Calculated properties

[r²SCAN] Y12Cu6Sn in Im-3: mean Bader basin volume (Y) = 21.0 Å³, mean Bader basin volume (Cu) = 28.1 Å³, mean Bader basin volume (Sn) = 49.9 Å³